DFT results

## Hf(O2)(SO4) (space group Pnma)
r²SCAN shifted to the HSE06 gap results
static refractive index n(0): 1.68
ε∞: 2.83
optical constant n at 589 nm: 1.70
Δn(λ → ∞): 0.011
589 nm birefringence: 0.011
Abbe number Vd: 60

## Na2TlLaCl6 (space group R3)
r²SCAN+rVV10 shifted to the HSE06 gap results
static refractive index n(0): 1.73
ε∞: 2.98
optical constant n at 589 nm: 1.76
Δn(λ → ∞): 0.018
589 nm birefringence: 0.019
Abbe number Vd: 36

## C6H12N2O3 (space group P-1)
r²SCAN+rVV10 shifted to the HSE06 gap results
static refractive index n(0): 1.60
ε∞: 2.57
optical constant n at 589 nm: 1.62
Δn(λ → ∞): 0.120
589 nm birefringence: 0.130
Abbe number Vd: 54

## Mg3Al2Si3O12 (space group Ia-3d)
r²SCAN shifted to the HSE06 gap results
static refractive index n(0): 1.68
ε∞: 2.81
optical constant n at 589 nm: 1.69
Abbe number Vd: 84
direct absorption edge (α = 1 μm⁻¹): 7.71 eV
theoretical optical absorption onset relative to Eg: 0.65 eV
observed: refractive index 1.714 (garnet (pyrope), at 589 nm, pure synthetic)

## C11H12N4 (space group C2/c)
r²SCAN+rVV10 shifted to the HSE06 gap results
static refractive index n(0): 1.73
ε∞: 3.00
optical constant n at 589 nm: 1.77
Δn(λ → ∞): 0.315
589 nm birefringence: 0.360
Abbe number Vd: 27

## Gd2WO6 (space group P2_12_12_1)
r²SCAN shifted to the HSE06 gap results
static refractive index n(0): 2.10
ε∞: 4.43
optical constant n at 589 nm: 2.16
Δn(λ → ∞): 0.034
589 nm birefringence: 0.038
Abbe number Vd: 30

## dolomite-type SrSn(BO3)2
r²SCAN shifted to the HSE06 gap results
static refractive index n(0): 1.70
ε∞: 2.90
optical constant n at 589 nm: 1.72
Δn(λ → ∞): 0.068
589 nm birefringence: 0.072
Abbe number Vd: 61

## TlCeIn2I6 (space group R3)
r²SCAN+U shifted to the HSE06 gap results
static refractive index n(0): 2.03
ε∞: 4.12
optical constant n at 589 nm: 2.11
Δn(λ → ∞): 0.033
589 nm birefringence: 0.041
Abbe number Vd: 17